MnRu₂Zn (P4/mmm), Mössbauer hyperfine parameters of 99Ru
functional: r²SCAN
chemical isomer shift of Ru relative to ruthenium metal: -0.26 mm/s
Ru quadrupole coupling constant: -0.11 mm/s
principal component of the electric field gradient at the ruthenium site: -1.45 ×10²¹ V/m²
EFG asymmetry parameter η at the Ru site: 0.00